DFT results

r2SCAN+rVV10 predicts that AlMoCl6 (P-31m) has a net moment of 0.00 μB/formula unit.

OFR2 predicts that HfRuCoSi (F-43m, No. 216) (remark: another spin order may be lower) has a net moment of 1.0 μB/formula unit.